First-principles data

When SrPt2Sn2 intermetallic [P21/m, No. 11] is calculated with DFT (r2SCAN), the plasma frequency is 4.23 eV, the rms Fermi velocity is 6.36 ×10⁵ m/s, the resistivity times mean free path is 18.3 ×10⁻¹⁶ Ω m², the lowest plasma frequency is 2.98 eV, the highest plasma frequency is 5.06 eV and the resistivity times mean free path along best axis is 12.8 ×10⁻¹⁶ Ω m². We ran DFT (r2SCAN) on Sr3Ag7Sb4 (strontium silver antimonide) [C2/m, No. 12] and found that its plasma frequency is 2.06 eV, its rms Fermi velocity is 5.62 ×10⁵ m/s, its resistivity times mean free path is 68.0 ×10⁻¹⁶ Ω m², its lowest plasma frequency is 1.14 eV, its highest plasma frequency is 3.06 eV and its resistivity times mean free path along best axis is 33.1 ×10⁻¹⁶ Ω m². When CaAgZn4 intermetallic [F-43m, No. 216] is calculated with DFT (r2SCAN), the plasma frequency is 4.83 eV, the rms Fermi velocity is 5.73 ×10⁵ m/s and the resistivity times mean free path is 13.3 ×10⁻¹⁶ Ω m². When Y2CuSi3 (yttrium copper silicide) [Fmmm, No. 69] is calculated with DFT (r2SCAN), the plasma frequency is 3.06 eV, the rms Fermi velocity is 5.00 ×10⁵ m/s, the resistivity times mean free path is 28.3 ×10⁻¹⁶ Ω m², the lowest plasma frequency is 2.95 eV, the highest plasma frequency is 3.24 eV and the resistivity times mean free path along best axis is 25.6 ×10⁻¹⁶ Ω m². We ran DFT (r2SCAN) on ScAgGa2 intermetallic [P4/mmm, No. 123] and found that its plasma frequency is 6.40 eV, its rms Fermi velocity is 7.84 ×10⁵ m/s, its resistivity times mean free path is 9.83 ×10⁻¹⁶ Ω m², its lowest plasma frequency is 5.96 eV, its highest plasma frequency is 6.61 eV and its resistivity times mean free path along best axis is 9.20 ×10⁻¹⁶ Ω m². We ran DFT (r2SCAN) on SrRh2GaSi (strontium rhodium gallium silicide) [P4/nmm, No. 129] and found that its plasma frequency is 4.30 eV, its rms Fermi velocity is 5.73 ×10⁵ m/s, its resistivity times mean free path is 16.2 ×10⁻¹⁶ Ω m², its lowest plasma frequency is 3.79 eV, its highest plasma frequency is 4.54 eV and its resistivity times mean free path along best axis is 13.9 ×10⁻¹⁶ Ω m². When Sc4MnRu5 [P4/mmm] is calculated with DFT (r2SCAN), the plasma frequency is 5.33 eV, the rms Fermi velocity is 5.40 ×10⁵ m/s, the resistivity times mean free path is 10.5 ×10⁻¹⁶ Ω m², the lowest plasma frequency is 3.58 eV, the highest plasma frequency is 6.01 eV and the resistivity times mean free path along best axis is 8.48 ×10⁻¹⁶ Ω m². When Mg2Rh3O8 [C2/m] is calculated with DFT (r2SCAN), the plasma frequency is 1.31 eV, the rms Fermi velocity is 1.44 ×10⁵ m/s, the resistivity times mean free path is 44.3 ×10⁻¹⁶ Ω m², the lowest plasma frequency is 0.27 eV, the highest plasma frequency is 2.10 eV and the resistivity times mean free path along best axis is 17.5 ×10⁻¹⁶ Ω m². We ran r2SCAN+rVV10 on Ba2AuTe2F2 [P-4m2, No. 115] and found that its plasma frequency is 2.33 eV, its rms Fermi velocity is 3.63 ×10⁵ m/s, its resistivity times mean free path is 33.8 ×10⁻¹⁶ Ω m², its lowest plasma frequency is 0.42 eV, its highest plasma frequency is 2.84 eV and its resistivity times mean free path along best axis is 22.8 ×10⁻¹⁶ Ω m². When SrCa2Cu2 intermetallic [Cmc21, No. 36] is calculated with r2SCAN+rVV10, the plasma frequency is 3.12 eV, the rms Fermi velocity is 4.19 ×10⁵ m/s, the resistivity times mean free path is 22.6 ×10⁻¹⁶ Ω m², the lowest plasma frequency is 2.86 eV, the highest plasma frequency is 3.28 eV and the resistivity times mean free path along best axis is 20.7 ×10⁻¹⁶ Ω m². We ran r2SCAN+rVV10 on CaLaCo intermetallic [C2/m, No. 12] and found that its plasma frequency is 1.82 eV, its rms Fermi velocity is 2.22 ×10⁵ m/s, its resistivity times mean free path is 35.9 ×10⁻¹⁶ Ω m², its lowest plasma frequency is 1.38 eV, its highest plasma frequency is 2.16 eV and its resistivity times mean free path along best axis is 26.0 ×10⁻¹⁶ Ω m². We ran DFT (r2SCAN) on Ca8Ga2Si (calcium gallium silicide) [C2/m, No. 12] and found that its plasma frequency is 1.86 eV, its rms Fermi velocity is 3.21 ×10⁵ m/s, its resistivity times mean free path is 49.2 ×10⁻¹⁶ Ω m², its lowest plasma frequency is 1.64 eV, its highest plasma frequency is 1.96 eV and its resistivity times mean free path along best axis is 44.3 ×10⁻¹⁶ Ω m². We ran DFT (r2SCAN) on Ba6Au5Bi intermetallic [Immm, No. 71] and found that its plasma frequency is 2.81 eV, its rms Fermi velocity is 3.71 ×10⁵ m/s, its resistivity times mean free path is 25.2 ×10⁻¹⁶ Ω m², its lowest plasma frequency is 2.42 eV, its highest plasma frequency is 3.03 eV and its resistivity times mean free path along best axis is 21.8 ×10⁻¹⁶ Ω m². We ran DFT (r2SCAN) on Fe2Rh4InAl [P4/mmm] and found that its plasma frequency is 4.52 eV, its rms Fermi velocity is 5.09 ×10⁵ m/s, its resistivity times mean free path is 16.4 ×10⁻¹⁶ Ω m², its lowest plasma frequency is 4.25 eV, its highest plasma frequency is 5.01 eV and its resistivity times mean free path along best axis is 12.8 ×10⁻¹⁶ Ω m². We ran r2SCAN+rVV10 on La8Sn3Sb3 (lanthanum tin antimonide) [C2, No. 5] and found that its plasma frequency is 1.68 eV, its rms Fermi velocity is 1.89 ×10⁵ m/s, its resistivity times mean free path is 36.6 ×10⁻¹⁶ Ω m², its lowest plasma frequency is 1.66 eV, its highest plasma frequency is 1.71 eV and its resistivity times mean free path along best axis is 35.2 ×10⁻¹⁶ Ω m². When La5AgSn2 intermetallic [I4/mmm, No. 139] is calculated with DFT (r2SCAN), the plasma frequency is 3.22 eV, the rms Fermi velocity is 3.49 ×10⁵ m/s, the resistivity times mean free path is 17.5 ×10⁻¹⁶ Ω m², the lowest plasma frequency is 2.66 eV, the highest plasma frequency is 3.46 eV and the resistivity times mean free path along best axis is 15.4 ×10⁻¹⁶ Ω m². We ran DFT (r2SCAN) on Cu3In intermetallic [I4/mmm, No. 139] and found that its plasma frequency is 9.19 eV, its rms Fermi velocity is 12.9 ×10⁵ m/s, its resistivity times mean free path is 7.59 ×10⁻¹⁶ Ω m², its lowest plasma frequency is 9.07 eV, its highest plasma frequency is 9.43 eV and its resistivity times mean free path along best axis is 7.29 ×10⁻¹⁶ Ω m². When Au3Cd5 intermetallic [I4/mcm, No. 140] is calculated with DFT (r2SCAN), the plasma frequency is 5.17 eV, the rms Fermi velocity is 11.7 ×10⁵ m/s, the resistivity times mean free path is 23.0 ×10⁻¹⁶ Ω m², the lowest plasma frequency is 5.15 eV, the highest plasma frequency is 5.19 eV and the resistivity times mean free path along best axis is 21.3 ×10⁻¹⁶ Ω m². When FeRh3Ga4 intermetallic [P4/mmm, No. 123] is calculated with DFT (r2SCAN), the plasma frequency is 3.40 eV, the rms Fermi velocity is 4.31 ×10⁵ m/s, the resistivity times mean free path is 21.5 ×10⁻¹⁶ Ω m², the lowest plasma frequency is 3.15 eV, the highest plasma frequency is 3.52 eV and the resistivity times mean free path along best axis is 19.7 ×10⁻¹⁶ Ω m². When anti-ThCr2Si2-type Dy2BiO2 is calculated with DFT (r2SCAN), the plasma frequency is 4.82 eV, the rms Fermi velocity is 12.4 ×10⁵ m/s, the resistivity times mean free path is 26.2 ×10⁻¹⁶ Ω m², the lowest plasma frequency is 0.28 eV, the highest plasma frequency is 5.90 eV and the resistivity times mean free path along best axis is 17.5 ×10⁻¹⁶ Ω m². We ran DFT (r2SCAN) on Ti8NbMo2 intermetallic [C2/m, No. 12] and found that its plasma frequency is 2.38 eV, its rms Fermi velocity is 1.64 ×10⁵ m/s, its resistivity times mean free path is 16.1 ×10⁻¹⁶ Ω m², its lowest plasma frequency is 2.24 eV, its highest plasma frequency is 2.63 eV and its resistivity times mean free path along best axis is 13.7 ×10⁻¹⁶ Ω m². We ran DFT (r2SCAN) on MgZn5 [Cmmm] and found that its plasma frequency is 9.13 eV, its rms Fermi velocity is 13.5 ×10⁵ m/s, its resistivity times mean free path is 8.24 ×10⁻¹⁶ Ω m², its lowest plasma frequency is 8.44 eV, its highest plasma frequency is 9.58 eV and its resistivity times mean free path along best axis is 7.53 ×10⁻¹⁶ Ω m². We ran DFT (r2SCAN) on ZrNb2Ge2 (zirconium niobium germanide) [P4/mbm, No. 127] and found that its plasma frequency is 2.71 eV, its rms Fermi velocity is 4.37 ×10⁵ m/s, its resistivity times mean free path is 30.4 ×10⁻¹⁶ Ω m², its lowest plasma frequency is 2.55 eV, its highest plasma frequency is 3.02 eV and its resistivity times mean free path along best axis is 23.7 ×10⁻¹⁶ Ω m². When U2Ir3Si5 (uranium iridium silicide) [Ibam, No. 72] is calculated with DFT (r2SCAN), the plasma frequency is 1.52 eV, the rms Fermi velocity is 1.66 ×10⁵ m/s, the resistivity times mean free path is 38.9 ×10⁻¹⁶ Ω m², the lowest plasma frequency is 1.16 eV, the highest plasma frequency is 1.88 eV and the resistivity times mean free path along best axis is 27.8 ×10⁻¹⁶ Ω m². When RhIrZnIn intermetallic [F-43m, No. 216] is calculated with DFT (r2SCAN), the plasma frequency is 6.07 eV, the rms Fermi velocity is 8.74 ×10⁵ m/s and the resistivity times mean free path is 12.2 ×10⁻¹⁶ Ω m². We ran DFT (r2SCAN) on Y2Sc3S7 (yttrium scandium sulfide) [C2/m, No. 12] and found that its plasma frequency is 2.07 eV, its rms Fermi velocity is 5.25 ×10⁵ m/s, its resistivity times mean free path is 61.3 ×10⁻¹⁶ Ω m², its lowest plasma frequency is 0.74 eV, its highest plasma frequency is 3.19 eV and its resistivity times mean free path along best axis is 26.7 ×10⁻¹⁶ Ω m². We ran DFT (r2SCAN) on MgZrHg2 intermetallic [P4/mmm, No. 123] and found that its plasma frequency is 5.48 eV, its rms Fermi velocity is 6.75 ×10⁵ m/s, its resistivity times mean free path is 11.6 ×10⁻¹⁶ Ω m², its lowest plasma frequency is 4.88 eV, its highest plasma frequency is 5.75 eV and its resistivity times mean free path along best axis is 10.3 ×10⁻¹⁶ Ω m². We ran DFT (r2SCAN) on Th3HgC (thorium mercury carbide) [Pm-3m, No. 221] and found that its plasma frequency is 4.44 eV, its rms Fermi velocity is 5.51 ×10⁵ m/s and its resistivity times mean free path is 14.0 ×10⁻¹⁶ Ω m². We ran DFT (r2SCAN) on Cu2Al3 intermetallic [P-3m1, No. 164] and found that its plasma frequency is 6.21 eV, its rms Fermi velocity is 10.6 ×10⁵ m/s, its resistivity times mean free path is 14.0 ×10⁻¹⁶ Ω m², its lowest plasma frequency is 5.78 eV, its highest plasma frequency is 6.41 eV and its resistivity times mean free path along best axis is 13.4 ×10⁻¹⁶ Ω m². When Hf3Zr2Ga3 intermetallic [P63/mcm, No. 193] is calculated with DFT (r2SCAN), the plasma frequency is 2.30 eV, the rms Fermi velocity is 2.60 ×10⁵ m/s, the resistivity times mean free path is 26.3 ×10⁻¹⁶ Ω m², the lowest plasma frequency is 1.98 eV, the highest plasma frequency is 2.83 eV and the resistivity times mean free path along best axis is 18.0 ×10⁻¹⁶ Ω m². We ran DFT (r2SCAN) on CaAuAl intermetallic [P4/nmm, No. 129] and found that its plasma frequency is 5.32 eV, its rms Fermi velocity is 7.15 ×10⁵ m/s, its resistivity times mean free path is 13.1 ×10⁻¹⁶ Ω m², its lowest plasma frequency is 2.62 eV, its highest plasma frequency is 6.25 eV and its resistivity times mean free path along best axis is 9.78 ×10⁻¹⁶ Ω m². We ran r2SCAN+rVV10 on SrCaBi2 intermetallic [P4/mmm, No. 123] and found that its plasma frequency is 6.16 eV, its rms Fermi velocity is 11.7 ×10⁵ m/s, its resistivity times mean free path is 15.5 ×10⁻¹⁶ Ω m², its lowest plasma frequency is 1.92 eV, its highest plasma frequency is 7.42 eV and its resistivity times mean free path along best axis is 10.8 ×10⁻¹⁶ Ω m².